Computed values

RuTa$_{2}$Ti in I4/mmm
functional: r2SCAN
electrons per atom (filled shells, Ti 3d): 2.8
band centre from the Fermi level (filled shells, Ti 3d): -1.86 eV
electrons per atom (filled shells, Ta 5d): 4.0
band centre from the Fermi level (filled shells, Ta 5d): -2.14 eV
electrons per atom (filled shells, Ru 4d): 7.3
band centre from the Fermi level (filled shells, Ru 4d): -2.94 eV

Fe2Al in Pnma
functional: r2SCAN
electrons per atom (filled shells, Fe 3d): 6.8
band centre from the Fermi level (filled shells, Fe 3d): -2.68 eV
electrons per atom (filled shells, Al 3p): 2.6
band centre from the Fermi level (filled shells, Al 3p): -3.87 eV

In3CrO6 in P21/c
functional: r²SCAN+U
electrons per atom (filled shells, In 5s): 0.6
band centre from the valence band top (filled shells, In 5s): -5.56 eV
electrons per atom (filled shells, In 5p): 0.7
band centre from the valence band top (filled shells, In 5p): -3.95 eV
electrons per atom (filled shells, Cr 3d): 4.1
band centre from the valence band top (filled shells, Cr 3d): -1.90 eV

RhMnAs$_{2}$ in P$\bar{3}$m1
functional: r2SCAN
electrons per atom (filled shells, Mn 3d): 5.5
band centre from the Fermi level (filled shells, Mn 3d): -3.48 eV
electrons per atom (filled shells, Rh 4d): 8.3
band centre from the Fermi level (filled shells, Rh 4d): -3.20 eV
electrons per atom (filled shells, As 4s): 1.7
band centre from the Fermi level (filled shells, As 4s): -11.62 eV

Mn$_{4}$LaSi$_{2}$ in P4$_{2}$/mnm
functional: r2SCAN
electrons per atom (filled shells, Si 3p): 3.5
band centre from the Fermi level (filled shells, Si 3p): -2.98 eV

RhNiCaP$_{2}$ in I$\bar{4}$m2
functional: r2SCAN
electrons per atom (filled shells, Ni 3d): 8.9
band centre from the Fermi level (filled shells, Ni 3d): -2.38 eV
electrons per atom (filled shells, Rh 4d): 8.5
band centre from the Fermi level (filled shells, Rh 4d): -3.45 eV
electrons per atom (filled shells, P 3p): 3.8
band centre from the Fermi level (filled shells, P 3p): -5.00 eV

YAgZnIn in F-43m
functional: r2SCAN
electrons per atom (filled shells, Y 4d): 2.6
band centre from the Fermi level (filled shells, Y 4d): -2.67 eV
electrons per atom (filled shells, Ag 4d): 9.7
band centre from the Fermi level (filled shells, Ag 4d): -5.70 eV
electrons per atom (filled shells, Zn 3d): 9.9
band centre from the Fermi level (filled shells, Zn 3d): -7.92 eV

CrCoTe$_{4}$ in P2/m
functional: r²SCAN+rVV10
electrons per atom (filled shells, Te 5p): 4.2
band centre from the Fermi level (filled shells, Te 5p): -2.95 eV

Au$_{3}$Pd$_{6}$Ni$_{2}$ in P$\bar{1}$
functional: r2SCAN
electrons per atom (filled shells, Ni 3d): 8.6
band centre from the Fermi level (filled shells, Ni 3d): -2.16 eV
electrons per atom (filled shells, Pd 4d): 9.4
band centre from the Fermi level (filled shells, Pd 4d): -2.46 eV
electrons per atom (filled shells, Au 5d): 9.7
band centre from the Fermi level (filled shells, Au 5d): -4.28 eV

HfKS$_{2}$F in P2$_{1}$/m
functional: r2SCAN
electrons per atom (filled shells, K 3p): 6.0
band centre from the valence band top (filled shells, K 3p): -12.53 eV
electrons per atom (filled shells, Hf 5d): 2.3
band centre from the valence band top (filled shells, Hf 5d): -3.44 eV
electrons per atom (filled shells, S 3p): 4.8
band centre from the valence band top (filled shells, S 3p): -1.70 eV

Ga$_{3}$Pd$_{4}$MgSr$_{2}$ in P$\bar{4}$m2
functional: r2SCAN
electrons per atom (filled shells, Pd 4d): 9.4
band centre from the Fermi level (filled shells, Pd 4d): -3.33 eV
electrons per atom (filled shells, Ga 4s): 1.4
band centre from the Fermi level (filled shells, Ga 4s): -6.48 eV
electrons per atom (filled shells, Ga 4p): 2.4
band centre from the Fermi level (filled shells, Ga 4p): -2.62 eV

AuVTi$_{2}$ in Ama2
functional: r2SCAN
electrons per atom (filled shells, Ti 3d): 3.0
band centre from the Fermi level (filled shells, Ti 3d): -1.42 eV
electrons per atom (filled shells, V 3d): 3.9
band centre from the Fermi level (filled shells, V 3d): -1.36 eV
electrons per atom (filled shells, Au 5d): 9.4
band centre from the Fermi level (filled shells, Au 5d): -5.66 eV

Hf2N2Se in P-3m1
functional: r2SCAN
electrons per atom (filled shells, Hf 5d): 2.0
band centre from the valence band top (filled shells, Hf 5d): -3.91 eV
electrons per atom (filled shells, N 2p): 4.1
band centre from the valence band top (filled shells, N 2p): -3.54 eV
electrons per atom (filled shells, Se 4p): 4.7
band centre from the valence band top (filled shells, Se 4p): -2.81 eV

Sn$_{3}$InNb$_{12}$ in Pmmm
functional: r2SCAN
electrons per atom (filled shells, Nb 4d): 4.3
band centre from the Fermi level (filled shells, Nb 4d): -1.74 eV
electrons per atom (filled shells, In 5s): 1.0
band centre from the Fermi level (filled shells, In 5s): -6.48 eV
electrons per atom (filled shells, In 5p): 2.3
band centre from the Fermi level (filled shells, In 5p): -2.47 eV

Co$_{2}$FeHf$_{4}$ in R$\bar{3}$m
functional: r2SCAN
electrons per atom (filled shells, Hf 5d): 3.1
band centre from the Fermi level (filled shells, Hf 5d): -2.35 eV
electrons per atom (filled shells, Fe 3d): 6.9
band centre from the Fermi level (filled shells, Fe 3d): -1.76 eV
electrons per atom (filled shells, Co 3d): 7.8
band centre from the Fermi level (filled shells, Co 3d): -2.36 eV

Co$_{5}$Y$_{8}$ in P2$_{1}$/c
functional: r2SCAN
electrons per atom (filled shells, Y 4d): 2.1
band centre from the Fermi level (filled shells, Y 4d): -1.55 eV
electrons per atom (filled shells, Co 3d): 7.9
band centre from the Fermi level (filled shells, Co 3d): -2.08 eV

Y2ScPd5Al2 in P4/mbm
functional: r2SCAN
electrons per atom (filled shells, Al 3p): 2.2
band centre from the Fermi level (filled shells, Al 3p): -3.40 eV

Sc$_{6}$PSe$_{2}$S$_{3}$ in C2/m
functional: r2SCAN
electrons per atom (filled shells, Sc 3d): 1.9
band centre from the Fermi level (filled shells, Sc 3d): -3.44 eV
electrons per atom (filled shells, P 3p): 4.0
band centre from the Fermi level (filled shells, P 3p): -3.78 eV
electrons per atom (filled shells, Se 4p): 4.8
band centre from the Fermi level (filled shells, Se 4p): -4.93 eV

Ta$_{2}$ZrN$_{4}$ in Cmcm
functional: r2SCAN
electrons per atom (filled shells, Zr 4d): 2.1
band centre from the Fermi level (filled shells, Zr 4d): -5.31 eV
electrons per atom (filled shells, Ta 5d): 2.9
band centre from the Fermi level (filled shells, Ta 5d): -5.39 eV
electrons per atom (filled shells, N 2p): 4.2
band centre from the Fermi level (filled shells, N 2p): -5.45 eV

Al$_{2}$GaCsCl$_{8}$ in R$\bar{3}$
functional: r²SCAN+rVV10
electrons per atom (filled shells, Cl 3p): 5.5
band centre from the valence band top (filled shells, Cl 3p): -2.18 eV

Co$_{2}$Eu$_{2}$O$_{2}$SeS in P3m1
functional: r2SCAN
electrons per atom (filled shells, Eu 5d): 1.2
band centre from the Fermi level (filled shells, Eu 5d): -4.37 eV
electrons per atom (filled shells, Eu 4f): 6.7
band centre from the Fermi level (filled shells, Eu 4f): -0.37 eV
electrons per atom (filled shells, Co 3d): 7.5
band centre from the Fermi level (filled shells, Co 3d): -2.92 eV

PaCr$_{2}$ZnO$_{8}$ in F222
functional: r²SCAN+U
electrons per atom (filled shells, Pa 5f): 1.4
band centre from the valence band top (filled shells, Pa 5f): -3.62 eV
electrons per atom (filled shells, O 2p): 4.7
band centre from the valence band top (filled shells, O 2p): -3.96 eV

Bi$_{5}$Pt$_{2}$ in C2/c
functional: r²SCAN+rVV10
electrons per atom (filled shells, Pt 5d): 9.0
band centre from the Fermi level (filled shells, Pt 5d): -3.53 eV
electrons per atom (filled shells, Bi 6s): 1.9
band centre from the Fermi level (filled shells, Bi 6s): -10.92 eV
electrons per atom (filled shells, Bi 6p): 3.1
band centre from the Fermi level (filled shells, Bi 6p): -2.95 eV

TiAgIn2 in P4/mmm
functional: r2SCAN
electrons per atom (filled shells, Ti 3d): 3.0
band centre from the Fermi level (filled shells, Ti 3d): -1.30 eV
electrons per atom (filled shells, Ag 4d): 9.8
band centre from the Fermi level (filled shells, Ag 4d): -5.49 eV
electrons per atom (filled shells, In 5s): 1.1
band centre from the Fermi level (filled shells, In 5s): -6.35 eV

Fe$_{2}$P$_{2}$O$_{7}$ in C2/m
functional: r²SCAN+U
electrons per atom (filled shells, Fe 3d): 6.1
band centre from the valence band top (filled shells, Fe 3d): -3.36 eV
electrons per atom (filled shells, P 3p): 0.9
band centre from the valence band top (filled shells, P 3p): -6.95 eV
electrons per atom (filled shells, O 2p): 4.9
band centre from the valence band top (filled shells, O 2p): -4.78 eV

AgCrTe2 in R3m
functional: r²SCAN+rVV10
electrons per atom (filled shells, Te 5p): 4.6
band centre from the valence band top (filled shells, Te 5p): -3.27 eV

Al$_{4}$GaIrSc in P4/mmm
functional: r2SCAN
electrons per atom (filled shells, Ga 4p): 2.4
band centre from the Fermi level (filled shells, Ga 4p): -3.47 eV
electrons per atom (filled shells, Al 3p): 2.1
band centre from the Fermi level (filled shells, Al 3p): -4.12 eV

HfCeGe$_{2}$O$_{8}$ in I$\bar{4}$m2
functional: r2SCAN
electrons per atom (filled shells, Ge 4s): 0.5
band centre from the valence band top (filled shells, Ge 4s): -6.67 eV
electrons per atom (filled shells, Ge 4p): 0.9
band centre from the valence band top (filled shells, Ge 4p): -3.72 eV
electrons per atom (filled shells, O 2p): 4.9
band centre from the valence band top (filled shells, O 2p): -2.04 eV

RhTaSi in Pnma
functional: r2SCAN
electrons per atom (filled shells, Ta 5d): 4.0
band centre from the Fermi level (filled shells, Ta 5d): -2.83 eV
electrons per atom (filled shells, Rh 4d): 8.3
band centre from the Fermi level (filled shells, Rh 4d): -3.57 eV
electrons per atom (filled shells, Si 3p): 2.9
band centre from the Fermi level (filled shells, Si 3p): -4.32 eV

CuC3N7H4 in P-1
functional: r²SCAN+rVV10
electrons per atom (filled shells, H 1s): 0.6
band centre from the valence band top (filled shells, H 1s): -5.71 eV

HfSc$_{2}$Cs$_{2}$Te$_{6}$ in C2/m
functional: r²SCAN+rVV10
electrons per atom (filled shells, Te 5p): 4.7
band centre from the valence band top (filled shells, Te 5p): -2.33 eV

Dy5Mg24 in I-43m
functional: r2SCAN
electrons per atom (filled shells, Dy 5d): 2.8
band centre from the Fermi level (filled shells, Dy 5d): -1.26 eV